Calculated properties

When Ga1 Sr1 Y1 [I4/mmm] is calculated with PET-OMAD-S (machine-learned potential), the unit cell volume is 372.6 Å³ and the number of atoms in the cell is 12.
We ran LDA on Cd1 Mg1 [Pmma] and found that its unit cell volume is 78.27 Å³, its number of formula units Z is 2 and its volume per atom is 19.57 Å³.
When Cd3 Mg2 S3 Se2 [R3m] is calculated with PBEsol, the unit cell volume (hexagonal axes) is 757.2 Å³ and the number of formula units Z is 3.
We ran r2SCAN on Ge1 Mn1 Sc1 [P-62m] and found that its unit cell volume (Z = 3) is 155.3 Å³.